DFT results

Crystal & Symmetry & Case & Method & Result \\
\hline
InAu$_2$Mg & P2/m, no. 10 & - & DFT-r2SCAN & width of hyperbolic range 0.00 eV; mean interband ε2 from 800 to 2500 nm 47 \\
ZrS(111) slab & P4/nmm, no. 129 & top layer S, then Zr & DFT-r2SCAN & surface energy 0.87 J/m2 \\